Computed values

With derived from the study of a defect (r2SCAN, against HSE06's band edges), and from the study of self-trapping (r2SCAN, with the carrier's self-interaction removed), we obtain for interstitial H in RbGa3O5 [Pmma] an energy cost of replacing a hole with a proton of -1.47 eV.